Computed values

Task: estimate the PBEsol result for In2AlGa3P6 [P1].
Answer: cell volume V (Z = 1) 261.4 Å³ and volume per atom 21.78 Å³

Q: What does r²SCAN give for Ag6Au [R-3m]?
A: The cell volume V (hexagonal axes) is 366.2 Å³ and the number of atoms in the cell is 21.

Task: estimate the r²SCAN result for HfZrO2 [P-6].
Answer: cell volume V (12 atoms) 151.4 Å³

Q: What does r²SCAN give for TlAgS [Pnma]?
A: The cell volume V (12 atoms) is 291.8 Å³ and the volume per atom is 24.32 Å³.

Q: What does MACE-MPA-0 (machine-learned potential) give for ZrTaNb9 [Cm]?
A: The cell volume V (Z = 2) is 411.0 Å³.

Task: estimate the HSE06 result for SrCaAuP [Cm].
Answer: cell volume V (Z = 4) 481.9 Å³

Task: estimate the LDA result for Al5As4Sb [R3m].
Answer: cell volume V (hexagonal axes) 704.4 Å³ and number of formula units Z 3

Q: What does r2SCAN+U give for K2NaFeF6 [Fm-3m]?
A: The cell volume V is 570.4 Å³ and the number of atoms in the cell is 40.